Computed values

HgCu2GeTeS3 (space group Cm) by r²SCAN => S_vib(50 K) 50.4 J/(mol K), S_vib(100 K) 117.6 J/(mol K), S_vib(200 K) 222.4 J/(mol K), S_vib(298 K) 294.4 J/(mol K), S_vib(600 K) 428.8 J/(mol K), S_vib(1000 K) 529.6 J/(mol K)